[HSE06] Ba2Ag2AsP in P-6m2: computed minimum direct energy gap = 0.90 eV, computed band gap with SOC = 0.75 eV
[HSE06] triclinic C18H32CuN2O16 in P-1, #2: computed minimum direct energy gap = 4.48 eV
[HSE06] Li2AgSb in F-43m: computed minimum direct energy gap = 0.84 eV, computed band gap with SOC = 0.65 eV, computed lowest direct energy gap with spin–orbit effects = 0.65 eV
[HSE06] triclinic HfZr3O8 in P-1, #2: computed minimum direct energy gap = 5.35 eV, computed band gap with SOC = 5.29 eV, computed lowest direct energy gap with spin–orbit effects = 5.35 eV
[HSE06] monoclinic In2NpBr8 in C2/m, #12: computed minimum direct energy gap = 2.33 eV
[HSE06] Rb4Bi2O5 in Cm: computed minimum direct energy gap = 4.11 eV, computed band gap with SOC = 3.89 eV, computed lowest direct energy gap with spin–orbit effects = 4.03 eV
[HSE06] triclinic Ra2Po3 in P-1, #2: computed minimum direct energy gap = 1.24 eV, computed band gap with SOC = 0.83 eV, computed lowest direct energy gap with spin–orbit effects = 0.99 eV
[r²SCAN] orthorhombic Mn3TeS2 in Ibam, #72: computed minimum direct energy gap = 1.54 eV